{"compound": "Zn2La3Ge4", "space_group": "C2/m", "method": "DFT (r2SCAN)", "electric field gradient (EFG) Vzz at zinc nuclei [×10²¹ V/m²]": -3.35, "η of the EFG at Zn": 0.98, "absolute value of the nuclear quadrupole coupling constant of zinc [MHz]": 9.89, "maximum zinc nuclear quadrupole resonance (NQR) frequency [MHz]": 2.62}